DFT results

Within PBE, ferroelectric lithium metaniobate (#161) is found to have a unit cell volume (hexagonal axes) of 326.8 Å³, a number of formula units Z of 6 and a volume per atom of 10.89 Å³.

P2 S6 Zr1 (#84) was studied in PBE, where its unit cell volume (Z = 2) equals 455.4 Å³ and its volume per atom equals 25.30 Å³.

Within PET-OMAD-S+D3(BJ) (machine-learned potential), Ge1 N4 Si2 (#11) is found to have a unit cell volume (Z = 2) of 153.2 Å³.

Within r2SCAN+D3(BJ)-ATM, the niobium titanium antimonide NbTiSb (#129) is found to have a unit cell volume (Z = 2) of 112.5 Å³.

Within r2SCAN+rVV10, the magnesium indium niobium nitride Mg2InNbN4 (#121) is found to have a unit cell volume of 218.2 Å³ and a number of atoms in the cell of 16.

Within B3LYP, the tantalum niobium arsenide Ta3NbAs4 (#5) is found to have a unit cell volume of 286.4 Å³ and a number of formula units Z of 2.

ordered In0.5GaAl0.5O3 (#8) was studied in SevenNet-l3i5 (machine-learned potential), where its unit cell volume (20 atoms) equals 231.4 Å³ and its volume per atom equals 11.57 Å³.

Within PBE, NaNGeO (R3m) is found to have a unit cell volume (hexagonal axes, Z = 3) of 222.4 Å³ and a volume per atom of 18.54 Å³.